Calculated properties

## trigonal NaO₈Rb₃Ru₂ (P3̄m1)
DFT (r2SCAN) results
pressure coefficient of the band gap dE_g/dP: -9.3 meV/GPa
theoretical ∂Eg/∂(ln V): 0.27 eV
theoretical logarithmic volume derivative of the minimum direct bandgap: 0.29 eV
d ln M/d ln V: 0.05
bulk modulus of elasticity: 29.4 GPa

## trigonal Ag₂Mg₆Zn (P3̄m1)
DFT (r2SCAN) results
minimum Mg–Zn interatomic distance: 2.73 angstrom
minimum Mg–Ag interatomic distance: 2.81 angstrom